Calculated properties

Within vdW-DF-C09, LuAuSTe (R-3m) is found to have a unit-cell volume (hexagonal axes) of 607.5 Å³ and a number of formula units Z of 6.
Within SevenNet-l3i5 (machine-learned potential), Al3NSb2 (I-4m2) (remark: doubtful: it relaxed to a cell whose proportions differ from the given one's by over 8%) is found to have a unit-cell volume (12 atoms) of 256.5 Å³.
Within DFT-r2SCAN, Sc2PdPt (P4/mmm) is found to have a unit-cell volume of 71.20 Å³, a number of formula units Z of 1 and a volume per atom of 17.80 Å³.
Within PET-OMat-S (machine-learned potential), Ba2Zn3 (P-3m1) is found to have a unit-cell volume of 172.7 Å³ and a number of atoms in the cell of 5.
Within HSEsol, BaAgAl (P4/nmm) is found to have a unit-cell volume of 174.2 Å³ and a number of formula units Z of 2.
Within Stillinger-Weber (force field), Hg3ZnSe3Te (Pm) is found to have a unit-cell volume (8 atoms) of 225.1 Å³.
lithium metatitanate (C2/c) was studied in DFT-HSE06, where its unit-cell volume (24 atoms) equals 205.4 Å³.
Within DFT-PBEsol, In2GaP2Sb (P3m1) is found to have a unit-cell volume of 317.1 Å³, a number of formula units Z of 2 and a volume per atom of 26.42 Å³.
Zr2Mn (C2/m) was studied in DFT-r2SCAN, where its unit-cell volume (12 atoms) equals 247.8 Å³ and its volume per atom equals 20.65 Å³.
Bi4Ti3O12 (I-43d) was studied in DFT-r2SCAN, where its unit-cell volume (Z = 4) equals 1258 Å³ and its volume per atom equals 16.55 Å³.
AgInSb2 (P-6m2) was studied in MACE-MPA-0 (machine-learned potential), where its unit-cell volume equals 217.9 Å³ and its number of formula units Z equals 2.
ZrSeS4 (P2/m) was studied in HSE06+D3, where its unit-cell volume equals 134.8 Å³, its number of formula units Z equals 1 and its volume per atom equals 22.47 Å³.
Within MACE-MPA-0 (machine-learned potential), Hf2NiC (Cmcm) is found to have a unit-cell volume of 229.7 Å³ and a number of atoms in the cell of 16.
Ba2IrH5 (P4/nmm) was studied in DFT-PBE, where its unit-cell volume (Z = 2) equals 264.5 Å³.
Within r2SCAN+D3(BJ), RbBC (P63/mmc) is found to have a unit-cell volume of 76.24 Å³ and a number of formula units Z of 2.
Within DFT-HSE06, Ta2V2WCr (P4mm) is found to have a unit-cell volume of 89.32 Å³ and a number of atoms in the cell of 6.